compound, symmetry, system, functional, computed direct band gap [eV]
C2H9N4O4P, Cc, at 1 GPa, rVV10, 4.743